Q: What does r2SCAN give for Mg₃AuIn intermetallic (Pm3̄m)?
A: The average QTAIM atomic volume of Mg is 7.6 Å^3, the average QTAIM atomic volume of Au is 41.4 Å^3 and the average QTAIM atomic volume of In is 38.5 Å^3.

Q: What does r2SCAN give for Sc₂Zr₃Ru₂ intermetallic (C2/m)?
A: The average QTAIM atomic volume of Sc is 13.4 Å^3, the average QTAIM atomic volume of Zr is 20.0 Å^3 and the average QTAIM atomic volume of Ru is 29.3 Å^3.

Q: What does r2SCAN+rVV10 give for cesium thallium calcium bromide (Cs₃TlCa₂Br₉) (P3̄m1)?
A: The average QTAIM atomic volume of Cs is 42.5 Å^3, the average QTAIM atomic volume of Tl is 22.9 Å^3, the average QTAIM atomic volume of Ca is 13.2 Å^3 and the average QTAIM atomic volume of Br is 41.9 Å^3.

Task: estimate the r2SCAN+rVV10 result for RbICl4 (I4/mcm).
Answer: average QTAIM atomic volume of Rb 26.5 Å^3, average QTAIM atomic volume of I 28.0 Å^3 and average QTAIM atomic volume of Cl 33.5 Å^3